Calculated properties

compound; symmetry; theory; unit cell volume [Å³]; number of formula units Z
Sr3CaY2O6 (strontium calcium yttrium oxide); Cm, monoclinic; PBEsol; 358.0; 2